{"formula": "a-Ge-Se-Te-Sb (29 at.% Se, 15 at.% Te and 9 at.% Sb, balance Ge)", "xc": "r2SCAN with HSE06's shift", "remark": "a learned potential made the glass", "index of refraction at 1550 nm": 4.211}
{"formula": "amorphous Sb29Ge17Te54", "xc": "r2SCAN with HSE06's shift", "remark": "a learned potential made the glass", "index of refraction at 1550 nm": 5.171}
{"formula": "a-Se-Te-Ge-As (27 at.% Te, 17 at.% Ge and 13 at.% As, balance Se)", "xc": "r2SCAN with HSE06's shift", "remark": "a learned potential made the glass", "index of refraction at 1550 nm": 3.040}
{"formula": "a-Se-S-As (14 at.% S and 10 at.% As, balance Se)", "xc": "r2SCAN with HSE06's shift", "remark": "a learned potential made the glass", "index of refraction at 1550 nm": 2.603}
{"formula": "a-S-Te-As (38 at.% Te and 7 at.% As, balance S)", "xc": "r2SCAN with HSE06's shift", "remark": "a learned potential made the glass", "index of refraction at 1550 nm": 3.394}
{"formula": "a-Ge-S-Sb (36 at.% S and 27 at.% Sb, balance Ge)", "xc": "r2SCAN with HSE06's shift", "remark": "a learned potential made the glass", "index of refraction at 1550 nm": 4.124}
{"formula": "a-GeSe₉", "xc": "r2SCAN with HSE06's shift", "remark": "a learned potential made the glass", "index of refraction at 1550 nm": 2.584}
{"formula": "a-S-Sb-Ge-Te (20 at.% Sb, 19 at.% Ge and 16 at.% Te, balance S)", "xc": "r2SCAN with HSE06's shift", "remark": "a learned potential made the glass", "index of refraction at 1550 nm": 2.862}